* Pd2NiTi3O (space group No. 227): r²SCAN root mean square Fermi velocity 2.18 10⁵ m/s, a-axis plasma frequency 2.50 eV, b-axis plasma energy ħω_p 2.50 eV, intraband plasma frequency for c-axis polarisation 2.50 eV
* TaZrC2 (space group No. 166): r²SCAN root mean square Fermi velocity 8.10 10⁵ m/s, a-axis plasma frequency 6.06 eV, b-axis plasma energy ħω_p 6.06 eV, intraband plasma frequency for c-axis polarisation 6.60 eV